First-principles data

| crystal | space group | functional | result |
|---|---|---|---|
| SnPb₃S₂Te₂ | P4/mmm | PET-OMat-S (machine-learned potential) | unit cell volume (8 atoms) 248.8 Å³ |
| zinc-blende CdTe | F-43m | PBEsol | unit cell volume 270.8 Å³; number of atoms in the cell 8; volume per atom 33.85 Å³ |
| Y₂SrTe₄ | P2/m | r2SCAN+rVV10 | unit cell volume 254.5 Å³; number of formula units Z 1 |
| SnZnAc₂ | Fm-3m | r2SCAN | unit cell volume 518.5 Å³; number of atoms in the cell 16; volume per atom 32.40 Å³ |
| GaVF₃ | Pm-3m | SevenNet-0 (machine-learned potential) | unit cell volume (Z = 1) 74.60 Å³; volume per atom 14.92 Å³ |
| InYTe₂ | P6₃/mmc | r2SCAN+rVV10 | unit cell volume (Z = 2) 266.9 Å³ |
| CsMn4AsS3 | Cmcm | HSE06 | unit cell volume (36 atoms) 1082 Å³ |
| NaSmUO5 | P-1 | r2SCAN | unit cell volume 237.4 Å³; number of formula units Z 2; volume per atom 14.84 Å³ |